First-principles data

Within PBE+D3(BJ), rhombohedral In2SeS in #160 is found to have a unit cell volume (hexagonal axes) of 329.2 Å³, a number of formula units Z of 3 and a volume per atom of 27.44 Å³.
Within CHGNet 0.3.0 (machine-learned potential), Tl3SeO4F in I4/mcm is found to have a unit-cell volume of 727.3 Å³, a number of formula units Z of 4 and a volume per atom of 20.20 Å³.
Within PBEsol, trigonal Mg2PbS3 in #164 is found to have a unit cell volume of 120.3 Å³, a number of formula units Z of 1 and a volume per atom of 20.05 Å³.
orthorhombic Cd3HgS4 in #38 was studied in HSE06, where its cell volume V (16 atoms) equals 410.9 Å³.
rhombohedral Al2NP in #160 was studied in HSE06, where its volume of the unit cell (hexagonal axes) equals 179.2 Å³, its number of formula units Z equals 3 and its volume per atom equals 14.93 Å³.
Within PBEsol, tetragonal MgK2ZnH2F4 in #139 is found to have a conventional cell volume of 261.6 Å³ and a number of formula units Z of 2.
tetragonal AcSeI in #129 was studied in r²SCAN+rVV10, where its volume of the conventional unit cell (Z = 2) equals 224.8 Å³.
CsCoCl3 in R-3m was studied in PBEsol (remark: not the ground state), where its unit cell volume (hexagonal axes, 45 atoms) equals 1110 Å³.
monoclinic CaFe2Ge2 in #12 was studied in r²SCAN, where its cell volume V equals 171.5 Å³, its number of formula units Z equals 2 and its volume per atom equals 17.15 Å³.
Within PET-OMat-S (machine-learned potential), cubic Rh2CuAl in #225 is found to have a volume of the conventional unit cell of 212.6 Å³ and a number of atoms in the cell of 16.
orthorhombic Sr2IrO2S2 in #44 was studied in PBE, where its unit cell volume equals 262.8 Å³, its number of atoms in the cell equals 14 and its volume per atom equals 18.77 Å³.
Ta3NbMo2C6 in P3m1 was studied in PBEsol, where its unit cell volume (12 atoms) equals 128.3 Å³.
Within r²SCAN, rhombohedral Ra2Mg16Ga in #160 is found to have a unit cell volume (hexagonal axes) of 1521 Å³, a number of atoms in the cell of 57 and a volume per atom of 26.69 Å³.
Within r²SCAN, hexagonal Co3Rh in #187 is found to have a unit cell volume (Z = 1) of 46.76 Å³.
Within r²SCAN, double perovskite barium indium tantalate is found to have a cell volume (40 atoms) of 572.8 Å³ and a volume per atom of 14.32 Å³.
monoclinic Hg2Ge2P3Sb in #5 was studied in PET-OMat-S+D3(BJ) (machine-learned potential), where its volume of the unit cell (16 atoms) equals 389.7 Å³.
Within r²SCAN, rhombohedral CaSn2 in #166 is found to have a volume of the conventional unit cell (hexagonal axes, Z = 3) of 283.5 Å³.
orthorhombic Sc2ZrS4 in #65 was studied in PBEsol, where its unit cell volume equals 266.2 Å³ and its number of formula units Z equals 2.
Within PET-MAD-S 1.6 (machine-learned potential), orthorhombic V2MoAl in #40 is found to have a unit cell volume of 226.8 Å³ and a number of atoms in the cell of 16.
triclinic KBeB3N4 in #1 was studied in r²SCAN, where its unit cell volume (9 atoms) equals 121.7 Å³.
tetragonal Ni12InSi3 in #123 was studied in HSE06, where its cell volume equals 174.9 Å³ and its number of formula units Z equals 1.
Li2CrCl4 in C2/c was studied in r²SCAN+U, where its unit-cell volume equals 574.3 Å³, its number of atoms in the cell equals 28 and its volume per atom equals 20.51 Å³.
AuAlBr3Cl in P1 was studied in r²SCAN+rVV10, where its unit cell volume equals 182.2 Å³ and its number of atoms in the cell equals 6.
Within PBEsol, tetragonal Mg5Si3 in #140 is found to have a unit cell volume of 613.1 Å³, a number of atoms in the cell of 32 and a volume per atom of 19.16 Å³.
Within r²SCAN+rVV10, monoclinic lead metaniobate in #15 is found to have a unit cell volume (Z = 4) of 468.0 Å³ and a volume per atom of 13.00 Å³.
Within r²SCAN+D3(BJ), diamond-cubic Ge in Fd-3m is found to have a conventional cell volume of 180.9 Å³ and a number of atoms in the cell of 8.
Within PBE, tetragonal spinel lithium zinc niobate is found to have a unit-cell volume of 319.9 Å³ and a number of formula units Z of 4.
Ba2MnB2O6 in R-3m was studied in r²SCAN+rVV10 (remark: not the ground state), where its unit-cell volume (hexagonal axes, Z = 3) equals 418.8 Å³.
Within PBEsol, trigonal SbGa3P4 in #156 is found to have a cell volume of 178.6 Å³ and a number of formula units Z of 1.
orthorhombic lead(II) oxide in #62 was studied in vdW-DF, where its unit cell volume equals 172.6 Å³ and its number of formula units Z equals 4.
rhombohedral Pd4ZnO8 in #166 was studied in r²SCAN, where its unit-cell volume (hexagonal axes, Z = 3) equals 486.1 Å³ and its volume per atom equals 12.46 Å³.
Within PET-OMAD-S (machine-learned potential), orthorhombic BAl3Sb2As2 in #38 is found to have a unit-cell volume (16 atoms) of 369.8 Å³.